r2SCAN gives Ta3RuRh2 [P4/mmm] a reflectance (450 nm) of 55 %, a reflectance (550 nm) of 54 %, a reflectance (633 nm) of 53 % and a reflectance (650 nm) of 52 %. r2SCAN+rVV10 predicts that the tetragonal CuAlS2 (103)/tetragonal CuBSe2 (103) interface has a work of separation of 1.80 J/m², a shortest distance across of 1.94 Å and an interface dipole of 0.52 eV.